Simulation summary

compound  space group  functional  result
orthorhombic Nb6GaC4  Cmcm, No. 63  r²SCAN  C 2p orbital occupancy per atom 3.2; DOS-weighted average of E − EF over occupied C 2p states -4.60 eV
hexagonal MgAuAl  P-62m, No. 189  r²SCAN  Au 5d orbital occupancy per atom 9.7; DOS-weighted average of E − EF over occupied Au 5d states -5.81 eV; Al 3p orbital occupancy per atom 2.8; DOS-weighted average of E − EF over occupied Al 3p states -3.80 eV
tetragonal Mg2Ni2Zn  P4/mbm, No. 127  r²SCAN  Ni 3d orbital occupancy per atom 9.1; DOS-weighted average of E − EF over occupied Ni 3d states -1.91 eV; Zn 3d orbital occupancy per atom 10; DOS-weighted average of E − EF over occupied Zn 3d states -7.42 eV
monoclinic CoTiF6  C2/m, No. 12  r²SCAN+U  Co 3d orbital occupancy per atom 7.1; DOS-weighted average of E − E_VBM over occupied Co 3d states -2.09 eV; Ti 3d orbital occupancy per atom 1.7; DOS-weighted average of E − E_VBM over occupied Ti 3d states -5.03 eV; F 2p orbital occupancy per atom 5.6; DOS-weighted average of E − E_VBM over occupied F 2p states -3.94 eV
monoclinic Ba2ReO5(OH)  Cm, No. 8  r²SCAN  H 1s orbital occupancy per atom 0.3; DOS-weighted average of E − E_VBM over occupied H 1s states -5.20 eV
orthorhombic Rb3CdPb4  Pmmn, No. 59  r²SCAN  Pb 6p orbital occupancy per atom 2.9; DOS-weighted average of E − EF over occupied Pb 6p states -2.15 eV
tetragonal Ba3GeO  I4/mcm, No. 140  r²SCAN+rVV10  O 2p orbital occupancy per atom 5.3; DOS-weighted average of E − E_VBM over occupied O 2p states -3.79 eV
tetragonal Ba3SiS5  I4/mcm, No. 140  r²SCAN+rVV10  Ba 5p orbital occupancy per atom 6.0; DOS-weighted average of E − E_VBM over occupied Ba 5p states -12.32 eV; Si 3p orbital occupancy per atom 2.3; S 3p orbital occupancy per atom 5.2; DOS-weighted average of E − E_VBM over occupied S 3p states -2.08 eV